Calculated properties

Bi2O3 (space group C2/c) / DFT-r2SCAN / volume of the conventional unit cell (20 atoms): 318.0 Å³
chalcopyrite CuAlS$_{2}$ (space group I-42d, tetragonal) / r2SCAN+rVV10 / unit cell volume: 290.4 Å³ / number of atoms in the cell: 16
monoclinic Ca$_{6}$S$_{5}$ (space group C2/m, monoclinic) / DFT (LDA) / volume of the conventional unit cell: 521.0 Å³ / number of atoms in the cell: 22
TiCu2Al3 (space group Cmmm) / DFT-r2SCAN / cell volume (12 atoms): 168.6 Å³
LiZnCr(PO4)2 (space group P3) / r2SCAN+U / volume of the conventional unit cell: 146.0 Å³ / number of atoms in the cell: 13 / volume per atom: 11.23 Å³
tetragonal FeCuP (space group P4/nmm, tetragonal) / DFT-r2SCAN / cell volume (6 atoms): 72.18 Å³
trigonal HfZrSi$_{2}$C$_{4}$ (space group P3m1, trigonal) / SCAN+rVV10 / unit cell volume (8 atoms): 104.7 Å³ / volume per atom: 13.08 Å³
tetragonal MgCu$_{4}$Al$_{3}$ (space group P4/mmm, tetragonal) / DFT-r2SCAN / unit-cell volume: 106.6 Å³ / number of formula units Z: 1